First-principles data

Within r2SCAN+rVV10, RbCaAs (P4/nmm) is found to have a volume of the unit cell (6 atoms) of 206.3 Å³.
Within r²SCAN, K2Cd(CO3)2 (R-3m) is found to have a unit-cell volume (hexagonal axes) of 438.6 Å³ and a number of formula units Z of 3.
Within r²SCAN, SrIr$_2$O$_4$ (P2$_1$/m) is found to have a unit cell volume (Z = 2) of 194.3 Å³ and a volume per atom of 13.88 Å³.
hexagonal FeGe was studied in GGA-PBE, where its unit cell volume equals 86.23 Å³, its number of atoms in the cell equals 6 and its volume per atom equals 14.37 Å³.
MgNb2O5 (Cmcm) was studied in GGA-PBEsol, where its unit cell volume (Z = 4) equals 394.3 Å³ and its volume per atom equals 12.32 Å³.
MgCd$_6$S$_7$ (R3m) was studied in HSE06, where its conventional cell volume (hexagonal axes) equals 1055 Å³ and its number of formula units Z equals 3.
ZnAl$_2$SiN$_4$ (I$\bar{4}$2m) was studied in r²SCAN, where its unit-cell volume equals 165.1 Å³ and its number of formula units Z equals 2.
ZnSnN2 (R3m) was studied in PBE+D3(BJ), where its unit cell volume (hexagonal axes) equals 165.1 Å³ and its number of formula units Z equals 3.